Computed values

santite (KB5O6(OH)4·2H2O), electrons by HSE06+SOC -> Seebeck coefficient α for a doping density of 1e+18/cm³ at 600 K -516 μV/K, Seebeck coefficient α for a doping density of 1e+19/cm³ at 600 K -320 μV/K, Seebeck coefficient α for a doping density of 1e+20/cm³ at 600 K -142 μV/K
BaAl2Se4 [Cccm, No. 66], holes by r²SCAN+SOC -> Seebeck coefficient α for a doping density of 1e+18/cm³ at 600 K 665 μV/K, Seebeck coefficient α for a doping density of 1e+19/cm³ at 600 K 467 μV/K, Seebeck coefficient α for a doping density of 1e+20/cm³ at 600 K 276 μV/K, Seebeck coefficient α for a doping density of 1e+21/cm³ at 600 K 108 μV/K
SrCaTi2O6 [Pmc21, No. 26], holes by HSE06+SOC -> Seebeck coefficient α for a doping density of 1e+18/cm³ at 600 K 835 μV/K, Seebeck coefficient α for a doping density of 1e+19/cm³ at 600 K 637 μV/K, Seebeck coefficient α for a doping density of 1e+20/cm³ at 600 K 439 μV/K, Seebeck coefficient α for a doping density of 1e+21/cm³ at 600 K 244 μV/K
BaSrYNbO6 [P-1, No. 2], holes by HSE06+SOC -> Seebeck coefficient α for a doping density of 1e+18/cm³ at 600 K 841 μV/K, Seebeck coefficient α for a doping density of 1e+19/cm³ at 600 K 643 μV/K, Seebeck coefficient α for a doping density of 1e+20/cm³ at 600 K 445 μV/K, Seebeck coefficient α for a doping density of 1e+21/cm³ at 600 K 247 μV/K
GeSi2S6 [C2/c, No. 15], holes by r²SCAN+SOC -> Seebeck coefficient α for a doping density of 1e+18/cm³ at 600 K 640 μV/K, Seebeck coefficient α for a doping density of 1e+19/cm³ at 600 K 442 μV/K, Seebeck coefficient α for a doping density of 1e+20/cm³ at 600 K 250 μV/K, Seebeck coefficient α for a doping density of 1e+21/cm³ at 600 K 88 μV/K
C12H22CaO14 [C2, No. 5], holes by r²SCAN+SOC (remark: The holes are so heavy that they may hop rather than move in bands, which the calculation assumes) -> Seebeck coefficient α for a doping density of 1e+18/cm³ at 600 K 761 μV/K, Seebeck coefficient α for a doping density of 1e+19/cm³ at 600 K 563 μV/K, Seebeck coefficient α for a doping density of 1e+20/cm³ at 600 K 365 μV/K, Seebeck coefficient α for a doping density of 1e+21/cm³ at 600 K 174 μV/K
NASICON-type AgSn2(PO4)3, holes by HSE06+SOC (remark: The holes are so heavy that they may hop rather than move in bands, which the calculation assumes) -> Seebeck coefficient α for a doping density of 1e+18/cm³ at 600 K 762 μV/K, Seebeck coefficient α for a doping density of 1e+19/cm³ at 600 K 564 μV/K, Seebeck coefficient α for a doping density of 1e+20/cm³ at 600 K 366 μV/K, Seebeck coefficient α for a doping density of 1e+21/cm³ at 600 K 169 μV/K
K3NaW2O8 [C2/c, No. 15], holes by r²SCAN+SOC (remark: The holes are so heavy that they may hop rather than move in bands, which the calculation assumes) -> Seebeck coefficient α for a doping density of 1e+18/cm³ at 600 K 868 μV/K, Seebeck coefficient α for a doping density of 1e+19/cm³ at 600 K 670 μV/K, Seebeck coefficient α for a doping density of 1e+20/cm³ at 600 K 471 μV/K, Seebeck coefficient α for a doping density of 1e+21/cm³ at 600 K 272 μV/K
Zr2Ni2InBi [I-42d, No. 122], holes by HSE06+SOC -> Seebeck coefficient α for a doping density of 1e+18/cm³ at 600 K 20 μV/K, Seebeck coefficient α for a doping density of 1e+19/cm³ at 600 K 457 μV/K, Seebeck coefficient α for a doping density of 1e+20/cm³ at 600 K 301 μV/K, Seebeck coefficient α for a doping density of 1e+21/cm³ at 600 K 123 μV/K
Sr2WO5 [C2/c], holes by r²SCAN+SOC -> Seebeck coefficient α for a doping density of 1e+18/cm³ at 600 K 704 μV/K, Seebeck coefficient α for a doping density of 1e+19/cm³ at 600 K 506 μV/K, Seebeck coefficient α for a doping density of 1e+20/cm³ at 600 K 310 μV/K, Seebeck coefficient α for a doping density of 1e+21/cm³ at 600 K 130 μV/K
Li4Pt3Si [R32, No. 155], holes by r²SCAN+SOC (remark: The undoped crystal's own electrons and holes change the coefficient by 10 μV/K or more up to 10²¹ per cm³ at 300 K, up to 10²¹ at 600 K and up to 10²¹ at 900 K, and the second set's often at heavier doping and lower temperature too. Those values hang on the overlap, and on giving electrons and holes the same relaxation time. HSE06 gives these bands no gap) -> Seebeck coefficient α for a doping density of 1e+18/cm³ at 600 K 2 μV/K, Seebeck coefficient α for a doping density of 1e+19/cm³ at 600 K 2 μV/K, Seebeck coefficient α for a doping density of 1e+20/cm³ at 600 K 2 μV/K, Seebeck coefficient α for a doping density of 1e+21/cm³ at 600 K 4 μV/K
hexagonal perovskite RbMgH3 [P63/mmc, No. 194], holes by r²SCAN+SOC -> Seebeck coefficient α for a doping density of 1e+18/cm³ at 600 K 677 μV/K, Seebeck coefficient α for a doping density of 1e+19/cm³ at 600 K 479 μV/K, Seebeck coefficient α for a doping density of 1e+20/cm³ at 600 K 284 μV/K, Seebeck coefficient α for a doping density of 1e+21/cm³ at 600 K 109 μV/K
Be2Sn2AsP3 [C2, No. 5], holes by HSE06+SOC -> Seebeck coefficient α for a doping density of 1e+18/cm³ at 600 K 525 μV/K, Seebeck coefficient α for a doping density of 1e+19/cm³ at 600 K 334 μV/K, Seebeck coefficient α for a doping density of 1e+20/cm³ at 600 K 175 μV/K, Seebeck coefficient α for a doping density of 1e+21/cm³ at 600 K 72 μV/K
Rb2LiAlBi2 [Ibam, No. 72], holes by r²SCAN+SOC (remark: The undoped crystal's own electrons and holes change the coefficient by 10 μV/K or more up to 10¹⁸ per cm³ at 600 K and up to 10¹⁹ at 900 K, and the second set's often at heavier doping and lower temperature too. Those values hang on the gap, and on giving electrons and holes the same relaxation time. r2SCAN usually makes a gap too narrow. HSE06 gives these bands a gap of 0.55 eV) -> Seebeck coefficient α for a doping density of 1e+18/cm³ at 600 K 489 μV/K, Seebeck coefficient α for a doping density of 1e+19/cm³ at 600 K 314 μV/K, Seebeck coefficient α for a doping density of 1e+20/cm³ at 600 K 125 μV/K, Seebeck coefficient α for a doping density of 1e+21/cm³ at 600 K 54 μV/K
trirutile ZnTa2O6, holes by HSE06+SOC -> Seebeck coefficient α for a doping density of 1e+18/cm³ at 600 K 683 μV/K, Seebeck coefficient α for a doping density of 1e+19/cm³ at 600 K 485 μV/K, Seebeck coefficient α for a doping density of 1e+20/cm³ at 600 K 292 μV/K, Seebeck coefficient α for a doping density of 1e+21/cm³ at 600 K 136 μV/K
clinoenstatite (MgSiO3) [P21/c, No. 14], holes by HSE06+SOC (remark: The holes are so heavy that they may hop rather than move in bands, which the calculation assumes) -> Seebeck coefficient α for a doping density of 1e+18/cm³ at 600 K 771 μV/K, Seebeck coefficient α for a doping density of 1e+19/cm³ at 600 K 573 μV/K, Seebeck coefficient α for a doping density of 1e+20/cm³ at 600 K 375 μV/K, Seebeck coefficient α for a doping density of 1e+21/cm³ at 600 K 180 μV/K